Calculated properties

When orthorhombic Sc-Ru-Ga compound Sc8Ru2Ga [Imm2] is calculated with r2SCAN, the cell volume V (22 atoms) is 453.9 Å³.